First-principles data

Task: estimate the DFT-r2SCAN result for orthorhombic PdMg2Sr (space group Cmcm, No. 63).
Answer: distance to the convex hull 0.0 meV per atom, atomization energy per atom 2.77 eV/atom, total density of states (TDOS) at E_F 0.60 per eV per atom, bare Sommerfeld coefficient 5.60 mJ/(mol K²) and density ρ 3.97 g/cc

Task: estimate the r2SCAN+rVV10 result for monoclinic CrCuNaTe3 (space group P21/m, No. 11).
Answer: distance to the convex hull 24 meV per atom, atomization energy per atom 3.26 eV/atom, total density of states (TDOS) at E_F 0.28 per eV per atom, bare Sommerfeld coefficient 4.02 mJ/(mol K²), density ρ 5.75 g/cc and formation energy E_f calculated with spin–orbit coupling (SOC) -0.502 eV/atom

Q: What does DFT-r2SCAN give for orthorhombic NiZrSi2 (space group Cmcm, No. 63)?
A: The distance to the convex hull is 9 meV per atom, the atomization energy per atom is 5.69 eV/atom, the total density of states (TDOS) at E_F is 0.19 per eV per atom, the bare Sommerfeld coefficient is 1.84 mJ/(mol K²) and the density ρ is 5.89 g/cc.

Task: estimate the r2SCAN+rVV10 result for monoclinic SnScTl2Se4 (space group P2/m, No. 10).
Answer: distance to the convex hull 20 meV per atom, atomization energy per atom 3.85 eV/atom, total density of states (TDOS) at E_F 0.32 per eV per atom, bare Sommerfeld coefficient 6.08 mJ/(mol K²), density ρ 6.94 g/cc and formation energy E_f calculated with spin–orbit coupling (SOC) -0.914 eV/atom

Task: estimate the DFT-r2SCAN result for orthorhombic PtPdRuNb (space group Pmmm, No. 47).
Answer: distance to the convex hull 59 meV per atom, atomization energy per atom 6.07 eV/atom, total density of states (TDOS) at E_F 0.73 per eV per atom, bare Sommerfeld coefficient 6.84 mJ/(mol K²), density ρ 13.67 g/cc and formation energy E_f calculated with spin–orbit coupling (SOC) -0.441 eV/atom

Task: estimate the DFT-r2SCAN result for tetragonal Ni8Zr (space group I4/mmm, No. 139).
Answer: distance to the convex hull 77 meV per atom, atomization energy per atom 4.89 eV/atom, total density of states (TDOS) at E_F 0.96 per eV per atom, bare Sommerfeld coefficient 20.34 mJ/(mol K²) and density ρ 8.95 g/cc

Task: estimate the DFT-r2SCAN result for cubic InMnV6 (space group Pm-3, No. 200).
Answer: distance to the convex hull 95 meV per atom, atomization energy per atom 4.19 eV/atom, total density of states (TDOS) at E_F 0.60 per eV per atom, bare Sommerfeld coefficient 11.28 mJ/(mol K²) and density ρ 6.99 g/cc

Task: estimate the DFT-r2SCAN result for tetragonal Au2MgCa (space group P4/mmm, No. 123).
Answer: distance to the convex hull 29 meV per atom, atomization energy per atom 3.36 eV/atom, total density of states (TDOS) at E_F 0.41 per eV per atom, bare Sommerfeld coefficient 3.88 mJ/(mol K²), density ρ 9.27 g/cc and formation energy E_f calculated with spin–orbit coupling (SOC) -0.708 eV/atom

Q: What does DFT-r2SCAN give for tetragonal Rh4Mn3Ge (space group I4/mmm, No. 139)?
A: The distance to the convex hull is 3 meV per atom, the atomization energy per atom is 4.96 eV/atom, the total density of states (TDOS) at E_F is 0.52 per eV per atom, the bare Sommerfeld coefficient is 9.76 mJ/(mol K²) and the density ρ is 9.73 g/cc.

Q: What does DFT-r2SCAN give for monoclinic RhAlCa2O6 (space group P21/c, No. 14)?
A: The distance to the convex hull is 24 meV per atom, the atomization energy per atom is 5.46 eV/atom, the total density of states (TDOS) at E_F is 0.33 per eV per atom, the bare Sommerfeld coefficient is 7.8 mJ/(mol K²) and the density ρ is 4.77 g/cc.

Task: estimate the DFT-r2SCAN result for orthorhombic ZnNa2Ge (space group Cmcm, No. 63).
Answer: distance to the convex hull 0.0 meV per atom, atomization energy per atom 2.08 eV/atom, total density of states (TDOS) at E_F 0.06 per eV per atom, bare Sommerfeld coefficient 0.56 mJ/(mol K²) and density ρ 3.33 g/cc

Task: estimate the DFT-r2SCAN result for cubic V4CrSe8 (space group F-43m, No. 216).
Answer: distance to the convex hull 74 meV per atom, atomization energy per atom 4.14 eV/atom, total density of states (TDOS) at E_F 0.66 per eV per atom, bare Sommerfeld coefficient 20.3 mJ/(mol K²) and density ρ 5.36 g/cc

Q: What does DFT-r2SCAN give for tetragonal Ni6MnV (space group P4/mmm, No. 123)?
A: The distance to the convex hull is 10 meV per atom, the atomization energy per atom is 4.68 eV/atom, the total density of states (TDOS) at E_F is 0.61 per eV per atom, the bare Sommerfeld coefficient is 11.44 mJ/(mol K²) and the density ρ is 8.63 g/cc.

Q: What does DFT-r2SCAN give for La2YCo9 (space group R-3m)?
A: The distance to the convex hull is 86 meV per atom, the atomization energy per atom is 4.53 eV/atom, the total density of states (TDOS) at E_F is 0.82 per eV per atom, the bare Sommerfeld coefficient is 23.3 mJ/(mol K²) and the density ρ is 8.04 g/cc.

Q: What does DFT-r2SCAN give for orthorhombic SnIn2Pt2IrY3 (space group Amm2, No. 38)?
A: The distance to the convex hull is 1 meV per atom, the atomization energy per atom is 5.38 eV/atom, the total density of states (TDOS) at E_F is 0.69 per eV per atom, the bare Sommerfeld coefficient is 14.67 mJ/(mol K²), the density ρ is 10.27 g/cc and the formation energy E_f calculated with spin–orbit coupling (SOC) is -1.044 eV/atom.

Q: What does DFT-r2SCAN give for Y2ScNi (space group Pnma)?
A: The distance to the convex hull is 35 meV per atom, the atomization energy per atom is 4.43 eV/atom, the total density of states (TDOS) at E_F is 1.11 per eV per atom, the bare Sommerfeld coefficient is 10.44 mJ/(mol K²) and the density ρ is 4.78 g/cc.

Q: What does DFT-r2SCAN give for tetragonal Ga4Ti2La (space group I4/mmm, No. 139)?
A: The distance to the convex hull is 102 meV per atom, the atomization energy per atom is 4.07 eV/atom, the total density of states (TDOS) at E_F is 0.57 per eV per atom, the bare Sommerfeld coefficient is 9.31 mJ/(mol K²) and the density ρ is 6.47 g/cc.

Q: What does DFT-r2SCAN give for orthorhombic PtPd3B (space group Immm, No. 71)?
A: The distance to the convex hull is 0.0 meV per atom, the atomization energy per atom is 5.07 eV/atom, the total density of states (TDOS) at E_F is 0.31 per eV per atom, the bare Sommerfeld coefficient is 3.65 mJ/(mol K²), the density ρ is 12.66 g/cc and the formation energy E_f calculated with spin–orbit coupling (SOC) is -0.228 eV/atom.

Q: What does DFT-r2SCAN give for hexagonal Ni5Gd (space group P6/mmm, No. 191)?
A: The distance to the convex hull is 0.0 meV per atom, the atomization energy per atom is 4.82 eV/atom, the total density of states (TDOS) at E_F is 0.71 per eV per atom, the bare Sommerfeld coefficient is 10.02 mJ/(mol K²) and the density ρ is 9.34 g/cc.
As measured, it has a density of 9.07 g/cm³ (CaCu5 type, X-ray density from lattice constants).

Q: What does DFT-r2SCAN give for tetragonal GaAu4Mg3 (space group P4/mmm, No. 123)?
A: The distance to the convex hull is 31 meV per atom, the atomization energy per atom is 3.20 eV/atom, the total density of states (TDOS) at E_F is 0.25 per eV per atom, the bare Sommerfeld coefficient is 4.64 mJ/(mol K²), the density ρ is 11.2 g/cc and the formation energy E_f calculated with spin–orbit coupling (SOC) is -0.498 eV/atom.

Q: What does r2SCAN+rVV10 give for tetragonal PaOTe (space group P4/nmm, No. 129)?
A: The distance to the convex hull is 0.0 meV per atom, the atomization energy per atom is 6.59 eV/atom, the total density of states (TDOS) at E_F is 0.47 per eV per atom, the bare Sommerfeld coefficient is 3.30 mJ/(mol K²), the density ρ is 9.51 g/cc and the formation energy E_f calculated with spin–orbit coupling (SOC) is -2.522 eV/atom.

Q: What does DFT-r2SCAN give for rhombohedral Ga2Mn2Cr3 (space group R-3m, No. 166)?
A: The distance to the convex hull is 44 meV per atom, the atomization energy per atom is 3.32 eV/atom, the total density of states (TDOS) at E_F is 0.44 per eV per atom, the bare Sommerfeld coefficient is 7.28 mJ/(mol K²) and the density ρ is 6.79 g/cc.

Task: estimate the DFT-r2SCAN result for CaAg2SbS4 (space group I-4m2).
Answer: distance to the convex hull 70 meV per atom, atomization energy per atom 3.48 eV/atom, total density of states (TDOS) at E_F 0.36 per eV per atom, bare Sommerfeld coefficient 6.72 mJ/(mol K²), density ρ 5.01 g/cc and formation energy E_f calculated with spin–orbit coupling (SOC) -0.702 eV/atom

Q: What does r2SCAN+rVV10 give for C8H3ClN3OS4 (space group Pna21)?
A: The distance to the convex hull is 352 meV per atom, the atomization energy per atom is 4.90 eV/atom, the total density of states (TDOS) at E_F is 0.14 per eV per atom, the bare Sommerfeld coefficient is 6.8 mJ/(mol K²) and the density ρ is 1.91 g/cc.

Q: What does DFT-r2SCAN give for cubic Ru3MgSr4O12 (space group Im-3m, No. 229)?
A: The distance to the convex hull is 41 meV per atom, the atomization energy per atom is 5.32 eV/atom, the total density of states (TDOS) at E_F is 0.08 per eV per atom, the bare Sommerfeld coefficient is 3.6 mJ/(mol K²) and the density ρ is 5.92 g/cc.

Task: estimate the r2SCAN+rVV10 result for rhombohedral Ta2CSb2 (space group R-3m, No. 166).
Answer: distance to the convex hull 91 meV per atom, atomization energy per atom 6.33 eV/atom, total density of states (TDOS) at E_F 0.42 per eV per atom, bare Sommerfeld coefficient 4.95 mJ/(mol K²), density ρ 10.46 g/cc and formation energy E_f calculated with spin–orbit coupling (SOC) -0.340 eV/atom

Task: estimate the DFT-r2SCAN result for Pt2As (space group P63/mmc).
Answer: distance to the convex hull 29 meV per atom, atomization energy per atom 5.02 eV/atom, total density of states (TDOS) at E_F 0.31 per eV per atom, bare Sommerfeld coefficient 2.19 mJ/(mol K²), density ρ 15.09 g/cc and formation energy E_f calculated with spin–orbit coupling (SOC) -0.246 eV/atom

Q: What does r2SCAN+U give for cubic Mn7CaO12?
A: The distance to the convex hull is 0.0 meV per atom, the total density of states (TDOS) at E_F is 0.12 per eV per atom, the bare Sommerfeld coefficient is 5.8 mJ/(mol K²) and the density ρ is 5.08 g/cc.

Task: estimate the r2SCAN+U result for orthorhombic Pu2Cs2F7 (space group Cmmm, No. 65).
Answer: distance to the convex hull 62 meV per atom, total density of states (TDOS) at E_F 0.63 per eV per atom, bare Sommerfeld coefficient 16.3 mJ/(mol K²), density ρ 6.22 g/cc and DOS(E_F) (with SOC) 0.69 per eV per atom

Task: estimate the DFT-r2SCAN result for tetragonal Zn2HfSi (space group P4/mmm, No. 123).
Answer: distance to the convex hull 107 meV per atom, atomization energy per atom 3.81 eV/atom, total density of states (TDOS) at E_F 0.28 per eV per atom, bare Sommerfeld coefficient 2.64 mJ/(mol K²), density ρ 9.10 g/cc and formation energy E_f calculated with spin–orbit coupling (SOC) -0.320 eV/atom

Task: estimate the DFT-r2SCAN result for hexagonal GaTaTiC (space group P63mc, No. 186).
Answer: distance to the convex hull 0.0 meV per atom, atomization energy per atom 6.54 eV/atom, total density of states (TDOS) at E_F 0.27 per eV per atom, bare Sommerfeld coefficient 2.60 mJ/(mol K²), density ρ 9.33 g/cc and formation energy E_f calculated with spin–orbit coupling (SOC) -0.766 eV/atom

Task: estimate the DFT-r2SCAN result for monoclinic AgIr2Mg8 (space group C2/m, No. 12).
Answer: distance to the convex hull 44 meV per atom, atomization energy per atom 3.06 eV/atom, total density of states (TDOS) at E_F 0.33 per eV per atom, bare Sommerfeld coefficient 8.6 mJ/(mol K²), density ρ 5.68 g/cc and formation energy E_f calculated with spin–orbit coupling (SOC) -0.245 eV/atom